ScMn4Al8 in I4/mmm was studied in r2SCAN (remark: With all its spins parallel, the crystal lies 22 meV per spin above this order in r2SCAN, which is far less than in the model. So its spins don't follow the model, and none of these values can be relied on), where its magnetic ordering temperature in the mean-field approximation equals 1090 K, its Weiss temperature equals -870 K, its total magnon bandwidth W<sub>mag</sub> equals 366 meV and its maximum spin-wave velocity equals 130 km/s.
Within r2SCAN, FeCoAlSi in Pmmm is found to have a site-projected magnetic moment of Fe of -0.19 μB and a site-projected magnetic moment of Co of 0.40 μB.